Simulation summary

## Pt2Cu2Zn7 in Imm2, no. 44
r2SCAN results
unit cell volume: 309.3 Å³
number of atoms in the cell: 22

## GdPt2 in Fd-3m, no. 227
MACE-MPA-0 (a learned potential that was trained on PBE), at its own relaxed structure and not DFT's results
unit cell volume (Z = 8): 460.6 Å³

## ZrTiNbN3 in Imm2, no. 44
PBE results
unit cell volume: 130.4 Å³
number of formula units Z: 2
volume per atom: 10.87 Å³

## SnMo3SiN5 in P-3, no. 147
r2SCAN+rVV10 results
unit cell volume (60 atoms): 778.2 Å³
volume per atom: 12.97 Å³

## IrPb2 in Fm-3m, no. 225
LAK results
unit cell volume (Z = 4): 311.7 Å³

## DyAlO3 in P63/mmc
r2SCAN results
unit cell volume: 117.4 Å³
number of atoms in the cell: 10
volume per atom: 11.74 Å³

## LiGeB in F-43m, no. 216
r2SCAN results
unit cell volume (12 atoms): 135.1 Å³
volume per atom: 11.26 Å³

## In2PbP2 in Cmcm
PBE results
unit cell volume: 525.9 Å³
number of atoms in the cell: 20
volume per atom: 26.30 Å³